Within PBE+D3(BJ), a freestanding sheet of SnTiS4 (Cm) (1 layer) is found to have a cleavage energy of 0.38 J/m2. A freestanding sheet of MoSe2 (P21/m) (4 layers) was studied in LDA, where its cleavage energy equals 0.24 J/m2. A freestanding sheet of Bi2PCl2I (Pmn21) (2 layers) was studied in LDA, where its cleavage energy equals 0.26 J/m2. Within LDA, a freestanding sheet of BAs (P63/mmc) (3 layers) (remark: doubtful: differences from other cells or methods may come from unequal k-meshes, smearings or other settings) is found to have a cleavage energy of 0.13 J/m2. Within PBE+D3(BJ), a freestanding sheet of ZrHf3Se7Te (Cm) (1 layer) is found to have a cleavage energy of 0.43 J/m2. A freestanding sheet of ordered Sb2S1.5Se1.5 (Pm) (1 layer) was studied in LDA, where its cleavage energy equals 0.48 J/m2. Within PBE+D3(BJ), a freestanding sheet of TaHfS2Te2 (P2/m) (1 layer) is found to have a cleavage energy of 0.55 J/m2. Within SevenNet-0+D3(BJ) (machine-learned potential), a freestanding sheet of ordered GaSe0.5S0.5 (P63mc) (1 layer) is found to have a cleavage energy of 0.30 J/m2.